DFT results

compound; theory; result
Y4C5(010)/Y2Ge2O7(101); r2SCAN+rVV10; "closest atomic contact across the interface 2.07 Å; interface dipole potential -1.15 eV"
Tb(0001)/In4Sn3O12(01-1); r2SCAN+rVV10; "closest atomic contact across the interface 2.12 Å; interface dipole potential -1.64 eV"
Fe3Al(100)/Co3O4(100), fit 2; r2SCAN+rVV10; "closest atomic contact across the interface 1.79 Å; interface dipole potential -1.45 eV"
Mo2N(001)/PbS(100); r2SCAN+rVV10; closest atomic contact across the interface 2.54 Å
P63/mmc Zr(0001) on Pbcm PbO(100); r2SCAN+rVV10; "closest atomic contact across the interface 2.04 Å; interface dipole potential 1.53 eV"
trigonal SiO2(10-10)/Nb2O5(100); r2SCAN+rVV10; closest atomic contact across the interface 1.63 Å
Immm V3B4(001) on P-3m1 MgBe2N2(0001); r2SCAN+rVV10; "closest atomic contact across the interface 2.14 Å; interface dipole potential 1.11 eV"
trigonal SiO2(10-10)/Ca2Al2O5(010); r2SCAN+rVV10; closest atomic contact across the interface 1.61 Å
P63/mcm Sc5Ge3(10-10) on Fd-3m Co3O4(110); r2SCAN+rVV10; "closest atomic contact across the interface 1.98 Å; interface dipole potential -2.04 eV"
Cc Ga2S3(010) on R-3m AgScO2(11-20); r2SCAN+rVV10; closest atomic contact across the interface 1.87 Å
Pn-3m SiC2N4(110) on I4/mmm Bi2O2Se(101); r2SCAN+rVV10; closest atomic contact across the interface 2.55 Å
ScGe(010)/ZnSnP2(110); r2SCAN+rVV10; "closest atomic contact across the interface 2.56 Å; interface dipole potential -1.98 eV"
Ni2Ge(101)/Bi2O2Se(103); r2SCAN+rVV10; closest atomic contact across the interface 1.97 Å
ScAs(100)/Cs2PtC2(10-10); r2SCAN+rVV10; "closest atomic contact across the interface 3.63 Å; interface dipole potential 2.72 eV"
NbAs(001)/TiAl(101); r2SCAN+rVV10; closest atomic contact across the interface 2.69 Å
P6/mmm ZrB2(10-11) on F-43m GaN(110); r2SCAN+rVV10; "closest atomic contact across the interface 2.10 Å; interface dipole potential -0.49 eV"